Calculated properties

At the r2SCAN meta-GGA level, SnSiO4 (P-3m1) shows a unit cell volume of 261.8 Å³ and a number of formula units Z of 2.

At the r²SCANh level, thiospinel CoRh2S4 (Fd-3m) shows a unit cell volume of 961.0 Å³, a number of atoms in the cell of 56 and a volume per atom of 17.16 Å³.

According to vdW-DF-cx, La$_2$CuAuIn$_6$ (Amm2, orthorhombic) has a unit cell volume (Z = 2) of 487.8 Å³.

At the rev-vdW-DF2 level, WSeTe (Imm2, orthorhombic) shows a unit cell volume of 561.9 Å³ and a number of atoms in the cell of 24.